HSE06 predicts that HfIr<sub>2</sub> intermetallic (space group Cmmm) (remark: without LO-TO splitting) has a top zone-centre optical mode of 190 1/cm.

rVV10 predicts that C<sub>12</sub>H<sub>6</sub>Se<sub>6</sub> (space group C2/c) (P = 2 GPa) (remark: without LO-TO splitting) has a top zone-centre optical mode of 3156 1/cm.

r2SCAN+rVV10 gives Ge<sub>3</sub>Bi<sub>2</sub>S<sub>6</sub> (space group R3m) (remark: without LO-TO splitting) a top zone-centre optical mode of 306 1/cm.

r2SCAN gives Zn3(BO3)(PO4) (space group Cm) (remark: without LO-TO splitting) a top zone-centre optical mode of 1306 1/cm.